DFT results

At the vdW-DF2 level, LaSn2 (#164) shows a unit-cell volume (Z = 1) of 104.7 Å³.
At the GFN1-xTB (tight binding) level, ZrV5N6 (P-3m1) (remark: doubtful: it relaxed to a cell whose proportions differ from the given one's by over 8%) shows a unit-cell volume of 103.5 Å³ and a number of atoms in the cell of 12.
According to DFT-PBEsol, Ag2NiSnS4 (#42) has a unit-cell volume of 673.8 Å³ and a number of atoms in the cell of 32.
At the DFT-r2SCAN level, CuZn2Ga (#59) shows a unit-cell volume of 111.7 Å³, a number of formula units Z of 2 and a volume per atom of 13.96 Å³.
At the DFT-PBEsol level, SnCd3Zn3Se7 (#160) shows a unit-cell volume (hexagonal axes, 42 atoms) of 1108 Å³.
According to PET-OMAD-S (machine-learned potential), Sn5SSe3Te (#107) has a unit-cell volume of 538.9 Å³ and a number of formula units Z of 2.
According to DFT-PBE, CuPt-ordered Ga2PAs (#160) has a unit-cell volume (hexagonal axes) of 271.2 Å³ and a number of formula units Z of 3.
At the WC level, Sc2AgSi2 (P4/mbm) shows a unit-cell volume of 173.7 Å³, a number of formula units Z of 2 and a volume per atom of 17.37 Å³.
At the DFT-r2SCAN level, CaNi2O4 (Pnma) shows a unit-cell volume of 271.6 Å³ and a number of atoms in the cell of 28.
At the DFT-r2SCAN level, Zr8C2N (#12) shows a unit-cell volume of 401.3 Å³, a number of atoms in the cell of 22 and a volume per atom of 18.24 Å³.
At the r2SCAN+rVV10 level, Ag3ZrNbS5 (Cm) shows a unit-cell volume of 792.0 Å³ and a number of formula units Z of 4.
According to PET-OMat-S (machine-learned potential), ZrN (#194) has a unit-cell volume of 50.55 Å³ and a number of atoms in the cell of 4.
According to DFT-PBEsol, BeAlGaTe3Se (#1) has a unit-cell volume of 185.2 Å³ and a number of atoms in the cell of 7.
According to DFT-PBE, Mn3Fe2RuAs3 (Amm2) has a unit-cell volume of 246.7 Å³ and a number of atoms in the cell of 18.
At the MACE-MPA-0 (machine-learned potential) level, Ba4MgAgSn4 (#8) shows a unit-cell volume of 700.3 Å³ and a number of atoms in the cell of 20.
According to DFT-r2SCAN, K2PdSb2 (#63) has a unit-cell volume (Z = 4) of 628.2 Å³.
According to r2SCAN+rVV10, Hf2ZrVSe8 (#12) has a unit-cell volume of 597.8 Å³, a number of atoms in the cell of 24 and a volume per atom of 24.91 Å³.
According to DFT (LDA), ScAlGaN3 (#8) has a unit-cell volume (Z = 4) of 280.8 Å³.
At the r2SCAN+U level, Ni2F5 (#15) shows a unit-cell volume (Z = 4) of 312.5 Å³.
According to EAM (force field), TiCu3Al2 (#194) (remark: doubtful: it relaxed to a cell whose proportions differ from the given one's by over 8%) has a unit-cell volume of 176.8 Å³ and a number of atoms in the cell of 12.
At the DFT-PBEsol level, Sc2In2As3F3 (C2) shows a unit-cell volume of 430.2 Å³ and a number of atoms in the cell of 20.
According to DFT-HSE06, Sc3PtAu2 (P4/mmm) has a unit-cell volume (6 atoms) of 113.6 Å³.
At the DFT-r2SCAN level, LaFe6Pd2TlSb24 (#148) shows a unit-cell volume (hexagonal axes) of 2348 Å³ and a number of formula units Z of 3.
At the r2SCAN+rVV10 level, NaBaLaBr6 (#163) shows a unit-cell volume (18 atoms) of 668.0 Å³.
According to DFT-r2SCAN, HfRh6SiP3 (#174) has a unit-cell volume of 155.0 Å³ and a number of atoms in the cell of 11.
At the optB88-vdW level, CO2 (#167) shows a unit-cell volume (hexagonal axes, Z = 24) of 987.5 Å³ and a volume per atom of 13.71 Å³.
According to PET-OMat-S (machine-learned potential), CrV2CN2 (I4/mmm) (remark: not the ground state) has a unit-cell volume (Z = 2) of 105.0 Å³.
According to rVV10, CsCdAuS2 (#67) has a unit-cell volume (Z = 4) of 574.2 Å³.
At the DFT-r2SCAN level, Ag3InGeO5 (#129) shows a unit-cell volume (Z = 2) of 272.8 Å³ and a volume per atom of 13.64 Å³.
At the DFT-r2SCAN level, beta-BaB4O7 shows a unit-cell volume of 426.7 Å³ and a number of formula units Z of 4.
At the RPBE level, ReCl3 (#166) (remark: it relaxed far from the starting structure) shows a unit-cell volume (hexagonal axes) of 2566 Å³ and a number of atoms in the cell of 72.
According to DFT-r2SCAN, Ca6CBi2 (#225) has a unit-cell volume of 1036 Å³ and a number of formula units Z of 4.